According to r²SCAN+rVV10, Sn4HfSe9Te in P3m1, No. 156 (remark: without LO-TO splitting) has a highest optical phonon frequency at Γ of 258 cm-1.
According to vdW-DF2, Cs3SO4Br in P-43m, No. 215 (remark: without LO-TO splitting) has a highest optical phonon frequency at Γ of 888 cm-1.
According to PET-OMat-S (machine-learned potential), Ta4NiIr7 in C2/m (+1% biaxial strain in the (001) plane) (remark: without LO-TO splitting) has a highest optical phonon frequency at Γ of 189 cm-1.
At the HSE06 hybrid DFT level, Nb3NaO8 in Ia-3, No. 206 (remark: without LO-TO splitting) shows a highest optical phonon frequency at Γ of 840 cm-1.